First-principles data

Calculations on LiScTeSe (No. 160) with PBEsol yield a cell volume (hexagonal axes, 12 atoms) of 338.8 Å³.

Calculations on ZnS (P3m1) with SevenNet-l3i5 (machine-learned potential) yield a conventional cell volume (Z = 8) of 324.1 Å³.

Calculations on LaPtSbO6 (P-31c) with PBEsol yield a unit-cell volume of 248.9 Å³, a number of formula units Z of 2 and a volume per atom of 13.83 Å³.

Calculations on AgCuGa2 (I4/mmm) with PBEsol yield a volume of the conventional unit cell (8 atoms) of 120.0 Å³.